DFT results

Compound  Symmetry  Functional  Volume of the unit cell (Z = 2) [Å³]
monoclinic Sc<sub>3</sub>Ni<sub>4</sub>Zn<sub>2</sub>  #12  MACE-MPA-0 (machine-learned potential)  270.8